formula & space group & functional & unit cell volume [Å³] & number of formula units Z & volume per atom [Å³] \\
\hline
HfTiNbSi$_{6}$ & Imm2 & DFT (r2SCAN) & 268.4 & 2 & 14.91 \\